* ScTaCo2Sb2 [Pmn21]: r2SCAN bulk modulus 146 GPa
* V2Re [I4/mmm]: LDA bulk modulus 283 GPa
* Ti3Ni4Zn2 [P-3m1]: r2SCAN bulk modulus 164 GPa
* schmitterite (UTeO5) [Pbcm]: r²SCAN+D4 bulk modulus 43 GPa
* Fe5Rh [Cmmm]: r2SCAN bulk modulus 191 GPa
* double perovskite Na2LiAlH6: r2SCAN bulk modulus 37 GPa
* Ba2Pt3CuSi4 [P-4m2]: r2SCAN bulk modulus 82 GPa
* V3Si2O8 [Pc]: r²SCAN+U bulk modulus 186 GPa